Computed values

## Cu₂NaRb₂Cl₆ (space group C2/m)
HSE06 results
largest absolute integrated magnetization in any Cu atomic sphere: 0.35 μB